Simulation summary

Ru2Si3 [Pbcn], holes; HSE06 + spin-orbit coupling; highest power factor over relaxation time (300 K): 2.5 ×10¹⁰ W/(m K² s); highest power factor over relaxation time (600 K): 6.7 ×10¹⁰ W/(m K² s); highest power factor over relaxation time (900 K): 11 ×10¹⁰ W/(m K² s)
Sn3S4 [C2/m, #12], free carriers (electrons); HSE06 + spin-orbit coupling; highest power factor over relaxation time (300 K): 14 ×10¹⁰ W/(m K² s); highest power factor over relaxation time (600 K): 41 ×10¹⁰ W/(m K² s); highest power factor over relaxation time (900 K): 65 ×10¹⁰ W/(m K² s)